{"formula": "orthorhombic Tc2Mo3Si3", "sg": "Fmmm", "xc": "r²SCAN", "cell volume V [Å³]": 886.4, "number of atoms in the cell": 64}
{"formula": "monoclinic SnCu5", "sg": "C2", "xc": "r²SCAN", "cell volume V [Å³]": 157.7, "number of atoms in the cell": 12}
{"formula": "rock-salt SnAs", "sg": "Fm-3m", "xc": "r²SCAN", "cell volume V (8 atoms) [Å³]": 189.4}
{"formula": "rhombohedral CaSiO3", "sg": "R-3c", "xc": "rigid-ion Morse (force field)", "remark": "doubtful", "cell volume V (hexagonal axes) [Å³]": 289.8, "number of atoms in the cell": 30}
{"formula": "orthorhombic PdNa2Se2", "sg": "Immm", "xc": "r²SCAN+rVV10", "cell volume V (Z = 2) [Å³]": 218.2}
{"formula": "LiMoP2O8", "sg": "P21/c", "xc": "CHGNet 0.3.0+D3(BJ) (machine-learned potential)", "cell volume V (Z = 2) [Å³]": 284.8, "volume per atom [Å³]": 11.87}
{"formula": "hexagonal Al4SiC4", "xc": "MS2", "cell volume V [Å³]": 202.1, "number of atoms in the cell": 18}
{"formula": "In3AlP2Sb2", "sg": "Pmm2", "xc": "PET-MAD-S 1.6 (machine-learned potential)", "cell volume V [Å³]": 228.9, "number of formula units Z": 1, "volume per atom [Å³]": 28.61}
{"formula": "orthorhombic Ca2SiTe3Se", "sg": "Amm2", "xc": "PET-OMat-S (machine-learned potential)", "cell volume V [Å³]": 463.2, "number of formula units Z": 2}
{"formula": "tetragonal Ni2CeGe2", "sg": "I4/mmm", "xc": "GGA-PBEsol", "cell volume V [Å³]": 160.8, "number of atoms in the cell": 10}
{"formula": "L12 Al3Sc", "sg": "Pm-3m", "xc": "LDA", "cell volume V [Å³]": 65.46, "number of atoms in the cell": 4, "volume per atom [Å³]": 16.37}
{"formula": "orthorhombic FeCuCl4", "sg": "C2221", "xc": "r²SCAN+U+rVV10", "cell volume V [Å³]": 1019, "number of atoms in the cell": 48}
{"formula": "monoclinic MoW2Si4Ge2", "sg": "C2", "xc": "GGA-PBE", "cell volume V [Å³]": 255.8, "number of formula units Z": 2}
{"formula": "triclinic TiY6F22", "sg": "P-1", "xc": "r²SCAN+rVV10", "cell volume V [Å³]": 1473, "number of formula units Z": 4}
{"formula": "orthorhombic ZnBa", "sg": "Cmcm", "xc": "HSE", "cell volume V [Å³]": 293.6, "number of formula units Z": 4}
{"formula": "orthorhombic MnLiNaCl4", "sg": "Imma", "xc": "r²SCAN+U", "cell volume V [Å³]": 628.9, "number of atoms in the cell": 28}
{"formula": "In5As2Sb3", "sg": "R-3m", "xc": "HSE12", "cell volume V (hexagonal axes) [Å³]": 772.7, "number of formula units Z": 3, "volume per atom [Å³]": 25.76}
{"formula": "trigonal Ge5S4Se6", "sg": "P3m1", "xc": "rev-vdW-DF2", "cell volume V [Å³]": 325.3, "number of formula units Z": 1}
{"formula": "Sn4C3Ge", "sg": "Amm2", "xc": "SCAN", "cell volume V (16 atoms) [Å³]": 305.3}
{"formula": "orthorhombic GaZnSr", "sg": "Imm2", "xc": "PET-OMat-S (machine-learned potential)", "cell volume V [Å³]": 291.4, "number of formula units Z": 4, "volume per atom [Å³]": 24.29}
{"formula": "orthorhombic Ag2SbGaSe4", "sg": "Ama2", "xc": "r²SCAN", "cell volume V (Z = 4) [Å³]": 891.1}
{"formula": "trigonal TlInNSb", "sg": "P3m1", "xc": "PET-OMat-S (machine-learned potential)", "cell volume V (Z = 1) [Å³]": 97.35, "volume per atom [Å³]": 24.34}
{"formula": "tetragonal HgTl2SiSe4", "sg": "I-42m", "xc": "HSE", "cell volume V [Å³]": 449.0, "number of atoms in the cell": 16}
{"formula": "L12 Sn3La", "sg": "Pm-3m", "xc": "LDA", "cell volume V [Å³]": 103.2, "number of formula units Z": 1}
{"formula": "NaLiTaNbO6", "sg": "R3", "xc": "LDA", "cell volume V (hexagonal axes) [Å³]": 328.9, "number of formula units Z": 3}
{"formula": "VCrPt2", "sg": "P4/mmm", "xc": "PET-OMat-S (machine-learned potential)", "cell volume V (Z = 1) [Å³]": 56.64, "volume per atom [Å³]": 14.16}
{"formula": "Ca7Pd2Au2", "sg": "Imm2", "xc": "r²SCAN", "cell volume V [Å³]": 610.3, "number of atoms in the cell": 22, "volume per atom [Å³]": 27.74}
{"formula": "trigonal AlGa4BP6", "sg": "P3m1", "xc": "GFN1-xTB (tight binding)", "cell volume V [Å³]": 247.1, "number of formula units Z": 1}
{"formula": "monoclinic ordered In0.625Ga0.375P", "sg": "C2", "xc": "GGA-PBEsol", "cell volume V [Å³]": 717.6, "number of atoms in the cell": 32}
{"formula": "orthorhombic AlGa2AsP2", "sg": "C2221", "xc": "GGA-PBEsol", "cell volume V (24 atoms) [Å³]": 504.3}
{"formula": "rock-salt InN", "sg": "Fm-3m", "xc": "GGA-PBE", "cell volume V [Å³]": 104.4, "number of atoms in the cell": 8}
{"formula": "orthorhombic AlB3N4", "sg": "Pmm2", "xc": "GFN1-xTB (tight binding)", "remark": "doubtful: it relaxed to a cell whose proportions differ from the given one's by over 8%", "cell volume V [Å³]": 92.13, "number of formula units Z": 1}